DFT results

* La4Zn4SiGe3 in No. 44: PET-OMAD-S (machine-learned potential) conventional cell volume (24 atoms) 532.5 Å³